orthorhombic CsMn$_4$AsSe$_3$ (Amm2) | r2SCAN+rVV10 | cell volume V: 522.5 Å³ | number of formula units Z: 2
AlB2-type YbB$_2$ | DFT (r2SCAN) | unit cell volume: 34.68 Å³ | number of atoms in the cell: 3
tetragonal ZrPtCuIn (P4$_2$/mmc) | optPBE-vdW | conventional cell volume: 143.3 Å³ | number of atoms in the cell: 8
tetragonal Ba$_2$InO$_3$Cl (P4/nmm) | r2SCAN+D3(BJ) | unit cell volume: 267.1 Å³ | number of formula units Z: 2
rhombohedral PdSn (R$\bar{3}$m) | PET-OMat-S (machine-learned potential) | cell volume V (hexagonal axes): 117.5 Å³ | number of atoms in the cell: 6
NiSbTe (P213) | r2SCAN+rVV10 | cell volume: 251.4 Å³ | number of formula units Z: 4
orthorhombic BaPrAlO$_4$ (Fmm2) | DFT-PBEsol | conventional cell volume (28 atoms): 364.3 Å³ | volume per atom: 13.01 Å³
hexagonal ThCo$_4$B (P6/mmm) | DFT (r2SCAN) | cell volume (12 atoms): 151.6 Å³
hexagonal AlP (P$\bar{6}$m2) | DFT (r2SCAN) | volume of the unit cell: 33.26 Å³ | number of atoms in the cell: 2 | volume per atom: 16.63 Å³
monoclinic CaHgCl$_4$ (P2/c) | r2SCAN+rVV10 | conventional cell volume: 321.7 Å³ | number of atoms in the cell: 12 | volume per atom: 26.81 Å³
tetragonal TiNbVBi (I4/mmm) | hybrid DFT (HSE06) | volume of the conventional unit cell: 285.9 Å³ | number of atoms in the cell: 16
trigonal In$_5$GaP$_6$ (P3m1) | GFN1-xTB (tight binding) | conventional cell volume: 309.7 Å³ | number of formula units Z: 1 | volume per atom: 25.81 Å³